Simulation summary

Compound; Space group; Method; Remark; Result
Li2Lu2STe3; C2; r²SCAN; -; cell volume V (16 atoms) 521.2 Å³
3R-MoS2; R3m; SevenNet-0+D3(BJ) (machine-learned potential); -; "cell volume V (hexagonal axes) 154.2 Å³; number of formula units Z 3"
LaAg; Pm-3m; PET-OMAD-S (machine-learned potential); -; "cell volume V 53.40 Å³; number of atoms in the cell 2; volume per atom 26.70 Å³"
YInGa2N4; I-4; GGA-PBEsol; -; "cell volume V 220.4 Å³; number of atoms in the cell 16"
B3N2P; P3m1; GGA-PBEsol; -; cell volume V (6 atoms) 45.83 Å³
AuCu; Pmma; GGA-PBEsol; -; "cell volume V 56.86 Å³; number of formula units Z 2; volume per atom 14.21 Å³"
Zn3S2Se; P3m1; r²SCAN; -; cell volume V (6 atoms) 123.5 Å³
AgCN; P6mm; rev-vdW-DF2; -; "cell volume V 52.41 Å³; number of atoms in the cell 3"
K2Ag4Se3; P-4m2; GGA-PBE; -; "cell volume V 402.2 Å³; number of formula units Z 1"
Zr6TiV3Ag2; I4mm; GGA-PBEsol; doubtful; "cell volume V (24 atoms) 445.8 Å³; volume per atom 18.58 Å³"
NaCN; R3m; PET-OMat-S (machine-learned potential); -; "cell volume V (hexagonal axes) 152.1 Å³; number of atoms in the cell 9; volume per atom 16.90 Å³"
ZrB12; Fm-3m; LAK; -; "cell volume V 407.7 Å³; number of atoms in the cell 52"
triclinic BiTaO4; -; r2SCAN+rVV10; -; cell volume V (24 atoms) 322.1 Å³
Zr3MoN6; Ia-3; r²SCAN; -; cell volume V (Z = 8) 996.8 Å³
In3AlPN3; P3m1; PET-MAD-S 1.6 (machine-learned potential); -; "cell volume V 132.5 Å³; number of formula units Z 1"
KScSn2O6; Amm2; GGA-PBEsol; -; "cell volume V 266.8 Å³; number of formula units Z 2"
RbNaRuO4; P-6c2; r²SCAN; -; "cell volume V 212.2 Å³; number of formula units Z 2"
TiPb2NbO6; Pmm2; GGA-PBEsol; -; "cell volume V 126.7 Å³; number of atoms in the cell 10; volume per atom 12.67 Å³"
ZnAlSbTe; I212121; r2SCAN+rVV10; -; cell volume V (Z = 4) 459.8 Å³
In2Ga4AlP7; Imm2; PET-MAD-S 1.6 (machine-learned potential); -; "cell volume V 609.0 Å³; number of atoms in the cell 28; volume per atom 21.75 Å³"
CdCN2; R-3m; r²SCAN; -; cell volume V (hexagonal axes, 12 atoms) 159.7 Å³
PbSnF8; Cmmm; r2SCAN+rVV10; -; "cell volume V 267.8 Å³; number of formula units Z 2"
Ga4AlAs5; I-4; r²SCAN; -; "cell volume V 455.6 Å³; number of atoms in the cell 20; volume per atom 22.78 Å³"
LiBe2AlS4; Pc; r²SCAN; -; "cell volume V (16 atoms) 268.8 Å³; volume per atom 16.80 Å³"